Calculated properties

O3-NaRhO2 [R-3m] | DFT-PBEsol (remark: doubtful) | harmonic average of the effective mass of holes over crystal directions: 4.712 m0
Ti3Hf2C2N3 [Cm], Si substituting for C (next to 3 Hf and 3 Ti), 16.7% Si | DFT-PBEsol | cell parameter a: 10.33 angstrom | lattice constant b: 3.128 angstrom | lattice parameter c: 7.702 angstrom | average of the 6 shortest interatomic distances from the doping site: 2.390 angstrom | ΔV/V (per-atom volumes): 3.762 %
B2 CaTl | PET-OMAD-S (machine-learned potential) | Hill-averaged shear modulus GH: 15.76 GPa | Hill-averaged Young's modulus: 41.05 GPa | elastic constant C11: 42.74 GPa | elastic constant C12: 30.59 GPa | elastic constant C44: 29.17 GPa | Poisson's ratio (Voigt–Reuss–Hill average): 0.302
cubic CaBi [Fm-3m] | DFT-r2SCAN | enthalpy of formation: -0.67 eV per atom
hexagonal ZrIrSn [P-62c] | DFT-r2SCAN | ρ: 11.59 g/cm^3 | energy above the convex hull of competing phases: -163 meV/atom | cohesive energy (E_coh): 6.19 eV per atom | electronic DOS g(EF): 0.42 per eV per atom
tetragonal Ac2Pt2In [P4/mbm] | DFT-r2SCAN | ρ: 11.79 g/cm^3 | energy above the convex hull of competing phases: 35 meV/atom | cohesive energy (E_coh): 5.26 eV per atom | electronic DOS g(EF): 0.60 per eV per atom
CdAg2S2 [P-3m1] | vdW-DF-C09 | average volume per atom: 19.2 Å3/atom
TiTaVC2 [R3m] | DFT-PBEsol | cell parameter a: 3.032 angstrom | lattice parameter c: 21.38 angstrom | ρ: 8.893 g/cm^3 | average distance from each atom to its closest neighbor: 2.096 angstrom
cubic Rb2NaCrCl6 [Fm-3m] | r²SCAN+U | computed energy gap: 2.79 eV
tetragonal Al3AsSb2 [I-4m2] | r²SCAN+D3(BJ) | electron effective mass m*: 0.20 m0
rutile SnO2 [P42/mnm], at 1.5 GPa | DFT (LDA) | harmonic average of the effective mass of holes over crystal directions: 1.367 m0
tetragonal Ti2TaNbC4 [P4/mmm], constrained to the Hf2TaNbC4 lattice | DFT-PBEsol | intrinsic resistivity at 300 K: 29.2 μΩ·cm
Sr2ZrTiO6 [Fm-3m] | DFT (LDA) | computed energy gap: 2.41 eV
hexagonal BaIr2In6Ga3 [P6/mmm] | DFT-r2SCAN | enthalpy of formation: -0.50 eV per atom
SiS2, two-dimensional crystal | PBE+D4 | ionization potential (IP): 5.56 eV
orthorhombic LaCuGa2 [Cmcm], spin polarization neglected | r²SCAN+rVV10 | modulus of rigidity: 42.3 GPa | Young's modulus: 108 GPa